First-principles data

Within PBEsol, TiFeO3 [R3c] (remark: other calculations of this phase find no net moment) is found to have a magnetic moment per formula unit of 4.0 μB.
Within r2SCAN, Ca2NdCd2 [P4/mbm, tetragonal] (remark: 4f moments left out; the magnetic order is undecided) is found to have a magnetic moment per formula unit of 0.42 μB.
Ba4SrO5 [R-3m, rhombohedral] was studied in r2SCAN, where its magnetic moment per formula unit equals 0.00 μB.
Within r2SCAN, Li2CoOS [Pmc21] is found to have a magnetic moment per formula unit of 0.00 μB.
Hf2IrRhCo2Ga2 [P-4m2, tetragonal] was studied in LDA (remark: another spin order may be lower), where its magnetic moment per formula unit equals 1.57 μB.
Within r2SCAN, arsenic pentoxide [Pnma, orthorhombic] is found to have a magnetic moment per formula unit of 0.00 μB.
europium oxyhydroxide [R3m, rhombohedral] was studied in r2SCAN+rVV10 (remark: the magnetic order is undecided), where its magnetic moment per formula unit equals 6.0 μB.
Within r2SCAN, Tl4TiO4 [I-4, tetragonal] is found to have a magnetic moment per formula unit of 0.00 μB.
Within r2SCAN, In5Si2 [P4/mmm, tetragonal] is found to have a magnetic moment per formula unit of 0.00 μB.
Zr2MnFe3 [P63/mmc] was studied in r2SCAN, where its magnetic moment per formula unit equals 7.33 μB.
erbium stannate pyrochlore was studied in r2SCAN (remark: 4f moments left out), where its magnetic moment per formula unit equals 0.00 μB.
TiFe4S4 [I4/m, tetragonal] was studied in r2SCAN (remark: doubtful; another spin order may be lower), where its magnetic moment per formula unit equals 12.43 μB.